compound; space group; case; functional; remark; result
I4/mmm In(110) on I-4 Ni3P(110); -; -; r2SCAN+rVV10; -; "ideal work of separation 1.91 J/m2; closest atomic contact across the interface 2.50 Å; contact potential difference V_CPD -0.800 eV"
BaAg2ZnF8; P-1; -; DFT-r2SCAN; -; "root-mean-square displacement of zinc atoms along a at 298 K 0.116 Å; rms vibrational amplitude of Zn in the b direction at 298 K 0.100 Å; root-mean-square displacement of zinc along the c axis at 298 K 0.096 Å; root-mean-square displacement of fluorine atoms along a at 298 K 0.144 Å; rms vibrational amplitude of F in the b direction at 298 K 0.139 Å; root-mean-square displacement of fluorine along the c axis at 298 K 0.133 Å"
La4NiTe4; P-43m; -; DFT-r2SCAN; -; atomic volume 31.2 Å³/atom
In2SnTe; I-42d; temperature: 300, grain: 20; Boltzmann equation in PET-MAD, on a structure that the potential relaxed and DFT didn't; without scattering by electrons; "lattice thermal conductivity along the b axis at 300 K from the Boltzmann transport equation with a machine-learning potential 5.47 W/mK; lattice thermal conductivity κL in the c direction at 300 K from the phonon BTE with a machine learning interatomic potential 5.44 W/mK; orientationally averaged lattice thermal conductivity κ_lat with grain-boundary scattering (d = 20 nm, T = 300 K, ML potential, BTE) 1.26 W/mK"